Simulation summary

DFT (PBEsol) predicts that UCoAl4 (#189) has a volume of the conventional unit cell (Z = 3) of 287.5 Å³.
DFT (PBEsol) predicts that β-V4As3 has a unit cell volume (Z = 4) of 401.2 Å³.
SevenNet-0 (machine-learned potential) gives Pb2ZrSnO6 (#123) a volume of the conventional unit cell of 144.5 Å³ and a number of atoms in the cell of 10.
DFT (r2SCAN) gives SrSn3 (#107) a cell volume V of 246.2 Å³ and a number of formula units Z of 2.
r2SCAN+rVV10 gives Ti6PdZn (#99) a conventional cell volume (Z = 1) of 129.8 Å³ and a volume per atom of 16.23 Å³.
GFN1-xTB (tight binding) predicts that InGa2BN4 (P3m1) has a cell volume (Z = 1) of 94.98 Å³.
PET-MAD-S 1.6 (machine-learned potential) predicts that GaAl4Sb5 (I-4) has a cell volume V (20 atoms) of 588.7 Å³.
DFT (PBEsol) gives YCo2NiGa4 (R-3m) a unit cell volume (hexagonal axes, Z = 3) of 350.6 Å³ and a volume per atom of 14.61 Å³.
MS1 predicts that MgBeZn2Te4 (#156) has a volume of the conventional unit cell (Z = 1) of 226.8 Å³.
DFT (r2SCAN) gives PtSnSb (#10) a cell volume of 142.3 Å³ and a number of formula units Z of 2.
DFT (r2SCAN) gives ScZrSi2Bi2 (#99) a unit cell volume (6 atoms) of 131.0 Å³.
r2SCAN+rVV10 gives Ta10VMo (#12) a conventional cell volume of 415.4 Å³ and a number of formula units Z of 2.
AM05 predicts that Cu3Au-type Pt3Cd has a conventional cell volume (4 atoms) of 62.74 Å³.
DFT (r2SCAN) gives Er2RhSi3 (#70) a unit cell volume (Z = 16) of 1797 Å³ and a volume per atom of 18.72 Å³.
DFT (PBEsol) gives NaBiTi2O6 (C2/m) a unit cell volume (Z = 2) of 304.0 Å³.
vdW-DF gives PbF3 (#225) a unit cell volume of 787.5 Å³, a number of atoms in the cell of 32 and a volume per atom of 24.61 Å³.